Computed values

Crystal & Symmetry & Case & Theory & Result \\
\hline
MgHfAuZn & F-43m & - & r2SCAN & ratio of absorption cross-section to particle volume for a small sphere suspended in water at wavelengths of 400 to 700 nm 19 μm²/μm³; ratio of absorption cross-section to particle volume for a small sphere suspended in water at wavelengths of 700 to 1350 nm 5.4 μm²/μm³ \\
K2YInCl6 & R3 & - & r2SCAN+rVV10 & G 4.2 GPa; tensile modulus 11.5 GPa; Poisson's ratio (μ) 0.39; density 2.55 g/cc; bulk modulus 14.0 GPa; A_U 2.0 \\
Fr2BaAm2O7 & I4/mmm & - & r2SCAN & convex hull distance ΔE_hull 0.0 meV atom⁻¹; density 8.53 g/cc; spin-orbit-corrected formation energy per atom -2.610 eV/atom \\
La2Cu4GaGe3 & P-4m2 & - & r2SCAN & ε_2 at 0.5 eV excluding the intraband (Drude) term 58; ε_2 at 0.75 eV excluding the intraband (Drude) term 29; ε_2 at 1 eV excluding the intraband (Drude) term 19; ε_2 at 1.25 eV excluding the intraband (Drude) term 14; ε_2 at 1.5 eV excluding the intraband (Drude) term 15; ε_2 at 2 eV excluding the intraband (Drude) term 16 \\
Mn3B4 & Immm & (100)-plane biaxial strain: -0.8% & PBEsol & maximum distance from B to its first-shell neighbors 1.748 Å; lattice strain Δd/d_0 of the (100) planes 0.696 % \\
CdAl2SiP4 & I-4 & - & DD-r2SCANH with spin-orbit coupling & DD-r2SCANH minimum direct gap minus fundamental gap 0.00 eV \\
cubic Si(111)/orthorhombic Ca2Si(100) junction & - & - & r2SCAN+rVV10 & shortest interatomic distance across the interface 2.50 Å \\
BeZnSe2 & Pmn2_1 & (010)-oriented surface, thickness t = 7.6 Å & HSEsol & valence band maximum below the vacuum level 6.3 eV \\